Calculated properties

* lanthanum yttrium nickel selenide (LaYNi<sub>2</sub>Se<sub>6</sub>) (space group P4/mmm, #123): PBE unit cell volume 215.5 Å³, number of atoms in the cell 10, volume per atom 21.55 Å³
* CdZnTe2 (space group Fdd2): r2SCAN unit cell volume 1015 Å³, number of formula units Z 8
* olivine-type YNaGeO<sub>4</sub>: r2SCAN unit cell volume (28 atoms) 387.0 Å³
* intermetallic Ti<sub>2</sub>NbSn (space group Fm-3m, #225): LDA unit cell volume 269.2 Å³, number of atoms in the cell 16
* Sc4Zr5 (space group I4/mmm): r2SCAN unit cell volume (Z = 2) 428.9 Å³
* Ga<sub>3</sub>In<sub>2</sub>P<sub>3</sub>S<sub>3</sub> (space group Pmm2, #25): r2SCAN unit cell volume 255.2 Å³, number of formula units Z 1, volume per atom 23.20 Å³
* Li11Co2N7 (space group P1): r2SCAN unit cell volume (20 atoms) 188.0 Å³, volume per atom 9.400 Å³
* GaTiN (space group Pmmn): r2SCAN unit cell volume (Z = 26) 975.0 Å³, volume per atom 12.50 Å³
* intermetallic Pr<sub>3</sub>Pd<sub>2</sub>PtAl<sub>3</sub> (space group P-62m, #189): r2SCAN unit cell volume (Z = 1) 193.3 Å³
* intermetallic Rh<sub>2</sub>ZnCoBi<sub>8</sub> (space group I4/mmm, #139): PET-OMat-S (machine-learned potential) unit cell volume 624.9 Å³, number of formula units Z 2
* intermetallic Ag<sub>4</sub>Zn<sub>3</sub>Al<sub>2</sub> (space group P-1, #2): BEEF-vdW unit cell volume (Z = 1) 150.8 Å³
* GaAgSSe (space group Amm2, #38): PBE+D3(BJ) unit cell volume (Z = 2) 161.3 Å³
* potassium lithium tantalum oxide (KLiTa<sub>2</sub>O<sub>6</sub>) (space group Fm-3m, #225): PBEsol unit cell volume (40 atoms) 497.5 Å³, volume per atom 12.44 Å³
* Nb (space group I4/mmm): PBE unit cell volume 36.80 Å³, number of atoms in the cell 2
* TiZrIn (space group I4mm): r2SCAN unit cell volume (6 atoms) 123.9 Å³
* intermetallic RuNi<sub>2</sub>Al (space group Fm-3m, #225): LDA unit cell volume (16 atoms) 187.4 Å³, volume per atom 11.71 Å³